Calculated properties

intermetallic MoCu2Al (P4/mmm, #123) | PBEsol | bulk modulus 182 GPa
lead tin selenide Pb3SnSe4 (Pmn21, #31), neutral Se vacancy (V_Se) (site 3 of 3), 32-site supercell, all Δμ = 0 relative to the elemental phases | MACE-MPA-0 (machine-learned potential) | formation energy 2.04 eV
MgO6PdTe (P-31c, #163), p-type carriers | HSE06 with spin–orbit coupling | highest power factor over relaxation time (300 K) 30 ×10¹⁰ W/(m K² s) | highest power factor over relaxation time (600 K) 41 ×10¹⁰ W/(m K² s) | highest power factor over relaxation time (900 K) 42 ×10¹⁰ W/(m K² s)
hafnium platinum silicide HfPtSi2 (Pmn21, #31), neutral Pt vacancy (V_Pt), 32-atom supercell | r2SCAN | density of states within about 0.4 eV of the Fermi level 0.332 states/eV per atom
C4SiTa2W (P3m1, #156) | LDA | calculated band gap 0.00 eV
calcium copper phosphide CaCuP (P63/mmc, #194) | r2SCAN | thermal pressure at 300 K (a) 3.4 MPa/K | thermal pressure at 300 K (b) 3.4 MPa/K | thermal pressure at 300 K (c) 2.6 MPa/K
intermetallic Y4Ni3Cu (Pmm2, #25) | r2SCAN | mean Bader charge (Y) 1.49 e | mean Bader charge (Ni) -1.53 e | mean Bader charge (Cu) -1.37 e
intermetallic Hf6RuGa2 (P-62m, #189) | r2SCAN | states at Fermi level with spin-orbit coupling 0.92 per eV per atom
yttrium aluminum telluride Y6AlTe2 (P-62m, #189), neutral native Y interstitial (Y_i), 27-atom supercell | r2SCAN | density of states within about 0.4 eV of the Fermi level 0.963 states/eV per atom
hafnium iron telluride Hf6FeTe2 (P-62m, #189) | r2SCAN (remark: metallic, and in good metals electrons carry most of the heat) | bulk over shear modulus 1.84 | longitudinal sound speed 4.20 km/s | transverse sound speed 2.35 km/s | mean sound speed 2.62 km/s | Debye temperature 286 K | minimum lattice thermal conductivity 0.66 W/(m K)
Cl4GdLa3O4 (Pmm2, #25) | r2SCAN | mean spins with what they induce (Gd) 7 μB
CdSnAsP (I212121), In on Cd's site, in the growth that favours it most | r2SCAN+rVV10 with HSE06 band edges | formation energy with Fermi level in mid gap -0.10 eV